Task: estimate the GGA-PBEsol result for Mg6Ga5N (R-3c).
Answer: bulk modulus 57 GPa

Task: estimate the r²SCAN+U result for BaCaVF6 (P-31c).
Answer: shear modulus 17.9 GPa, Young's modulus 48.6 GPa, Poisson ratio 0.36, density 3.64 g/cm³, hydrostatic bulk modulus 56.5 GPa and universal anisotropy index 1.6

Task: estimate the r²SCAN+rVV10 result for Mo0.75W0.25Te2/WTeS bilayer.
Answer: binding energy 17.74 meV/Å², spacing 3.603 Å and interface dipole -0.129 eV

Q: What does r²SCAN give for Ti3Nb2Sb (Amm2)?
A: The density is 6.83 g/cm³, the energy above competing phases is 308 meV/atom and the cohesive energy is 4.90 eV/atom.